{"compound": "Sr₂Pt₄InSn₃", "space_group": "P-4m2, #115", "method": "r²SCAN", "N(EF) including spin-orbit coupling [per eV per atom]": 0.51}
{"compound": "SrPtSb₂", "space_group": "Cmcm, #63", "method": "r2SCAN+rVV10", "N(EF) including spin-orbit coupling [per eV per atom]": 0.30}
{"compound": "Mn₂Ni₉Ir", "space_group": "P4/mmm, #123", "method": "r²SCAN", "N(EF) including spin-orbit coupling [per eV per atom]": 0.64, "cohesive energy including spin-orbit coupling [eV atom⁻¹]": 4.63}
{"compound": "Th₂PI₂", "space_group": "P-3m1, #164", "method": "r2SCAN+rVV10", "N(EF) including spin-orbit coupling [per eV per atom]": 0.44}
{"compound": "Ca3CuGa3Sn2", "space_group": "P-62m", "method": "r²SCAN", "N(EF) including spin-orbit coupling [per eV per atom]": 0.23}
{"compound": "Ba₃Ag₄Sn₂", "space_group": "C2/m, #12", "method": "r²SCAN", "N(EF) including spin-orbit coupling [per eV per atom]": 0.49}
{"compound": "Ta₂Nb₉", "space_group": "C2/m, #12", "method": "r²SCAN", "N(EF) including spin-orbit coupling [per eV per atom]": 1.39, "cohesive energy including spin-orbit coupling [eV atom⁻¹]": 6.57}
{"compound": "Y3Mg3Pd2Au", "space_group": "P-62m", "method": "r²SCAN", "N(EF) including spin-orbit coupling [per eV per atom]": 0.81}